DFT results

r2SCAN+rVV10 predicts that BiSr4AsO (space group I4mm) has a unit-cell volume of 412.6 Å³ and a number of formula units Z of 2. DFT (r2SCAN) predicts that Ti4PAsBiSb (space group P2/m) has a unit cell volume of 153.8 Å³ and a number of formula units Z of 1. N12 gives GaZr2C (space group R3m) a unit-cell volume (hexagonal axes) of 197.4 Å³ and a number of formula units Z of 3. DFT (r2SCAN) gives Sn2OIF (space group P21/m) a conventional cell volume of 466.8 Å³ and a number of atoms in the cell of 20. DFT (r2SCAN) gives ZnMgBa2 (space group P4/mmm) a cell volume V of 151.5 Å³ and a number of formula units Z of 1. PET-OMat-S (machine-learned potential) predicts that VMo2SiN2 (space group P4mm) has a cell volume V of 68.31 Å³ and a number of atoms in the cell of 6. DFT (r2SCAN) predicts that Fe3VSi2 (space group P-3m1) has a unit-cell volume of 129.0 Å³ and a number of atoms in the cell of 12. r2SCAN+D3(BJ)-ATM predicts that K2Cs2OIBr (space group I4mm) has a unit cell volume (Z = 2) of 523.0 Å³. r2SCAN+U gives PtFe15Rb16F48 (space group Fmmm) a unit cell volume (Z = 4) of 4704 Å³. DFT (PBE) gives PbSiCSn (space group P3m1) a conventional cell volume of 90.43 Å³ and a number of atoms in the cell of 4. PET-OMat-S (machine-learned potential) gives WLuN3 (space group R3c) a unit-cell volume (hexagonal axes) of 366.3 Å³ and a number of atoms in the cell of 30. DFT (PBEsol) gives AlGe2TaO6 (space group P4/mmm) a unit cell volume of 114.2 Å³ and a number of formula units Z of 1. BLYP gives ordered Sc0.5Al0.5N (space group Pmmn) a unit-cell volume (8 atoms) of 82.48 Å³. PET-OMat-S (machine-learned potential) gives Sn2Rb2Cl3I3 (space group Pmmm) a cell volume V (10 atoms) of 423.3 Å³. DFT (r2SCAN) predicts that wurtzite-stannite copper cadmium germanium sulfide has a conventional cell volume (Z = 2) of 316.7 Å³. DFT (r2SCAN) predicts that PbZrY (space group P4/nmm) has a unit cell volume (Z = 2) of 161.5 Å³. DFT (PBEsol) gives PuOF (plutonium oxyfluoride) (space group P4/nmm) a cell volume V (Z = 2) of 86.25 Å³. PET-OMAD-S (machine-learned potential) predicts that Mo4Nb2Ti (space group R3m) has a unit-cell volume (hexagonal axes, Z = 3) of 346.2 Å³ and a volume per atom of 16.48 Å³. DFT (r2SCAN) gives V3TaC2As2 (space group P3m1) a volume of the conventional unit cell (8 atoms) of 99.28 Å³ and a volume per atom of 12.41 Å³. r2SCAN+rVV10 predicts that Li5Hg2Bi5 (space group P4mm) has a unit cell volume (12 atoms) of 283.7 Å³ and a volume per atom of 23.64 Å³. WC gives La2YO3 (space group P-3m1) a unit-cell volume of 92.95 Å³, a number of formula units Z of 1 and a volume per atom of 15.49 Å³. rigid-ion Morse (force field) predicts that SnGe2SiO8 (space group C2) has a unit cell volume (24 atoms) of 482.9 Å³. PBE+D3(BJ) predicts that WSnS4 (space group P-6m2) has a volume of the unit cell of 117.1 Å³ and a number of atoms in the cell of 6. PBEsol+D3(BJ) gives K2Li4AsSb (space group Pmm2) a conventional cell volume of 182.7 Å³, a number of formula units Z of 1 and a volume per atom of 22.84 Å³.